Task: estimate the r2SCAN+rVV10 result for BaAg2Se2 in I4/mmm.
Answer: mean net atomic charge of Ag from Bader analysis 0.25 e, mean net atomic charge of Ba from Bader analysis 1.44 e and mean net atomic charge of Se from Bader analysis -0.97 e

Task: estimate the r2SCAN+rVV10 result for Cs2TcCl5F in I4mm.
Answer: mean net atomic charge of Cs from Bader analysis 0.88 e, mean net atomic charge of Tc from Bader analysis 1.85 e, mean net atomic charge of Cl from Bader analysis -0.59 e and mean net atomic charge of F from Bader analysis -0.67 e